First-principles data

Crystal	Space group	Method	n∞	ε∞	Index of refraction at 589 nm	Long-wavelength refractive-index anisotropy	Birefringence at 589 nm	Constringence
Rb₂Ag₃Cl₅	C2/m, monoclinic	r2SCAN+rVV10 shifted to the HSE06 gap	1.82	3.31	1.86	0.015	0.017	31